DFT results

Compound & Case & Theory & Remark & Binding energy (positive if they attract) (Ba_Hf(+1) + Ta_Hf(+1) → Ba_Hf–Ta_Hf(+2)) [eV] \\
\hline
baddeleyite-type HfO2 & Ba–Ta complex (Ba_Hf–Ta_Hf) & DFT-HSE06 & the host may rearrange around Ba_Hf–Ta_Hf(+2); a lower state of Ba_Hf–Ta_Hf(+2) may be missing; the host may rearrange around Ba_Hf(+1); a lower state of Ba_Hf(+1) may be missing & 0.10 \\